Computed values

When Mg2Zr4CN (P-3m1) is calculated with r2SCAN, the cell volume V (8 atoms) is 149.0 Å³.
We ran PBE on Lu2CoC4 (Ibam) and found that its cell volume V (Z = 4) is 340.2 Å³ and its volume per atom is 12.15 Å³.